First-principles data

Task: estimate the r2SCAN-L result for As3SeS2Cl3 in P1 (P1 order with 53% unlike pairs) (remark: doubtful: it includes the strain energy of another functional's geometry).
Answer: energy relative to the R3 ordering -12.05 meV/atom